Calculated properties

Formula, Symmetry, Method, Mean Bader charge (K) [e], Mean Bader charge (Eu) [e], Mean Bader charge (S) [e], Mean Bader charge (O) [e], Mean Bader charge (F) [e]
triclinic KEu(SO₄)F, "P1̄, #2", DFT-r2SCAN, 0.88, 1.69, 4.06, -1.45, -0.82